formula; symmetry; functional; cell volume V (5 atoms) [Å³]; volume per atom [Å³]
CaZn2P2; P-3m1, No. 164; revPBE+D3; 90.40; 18.08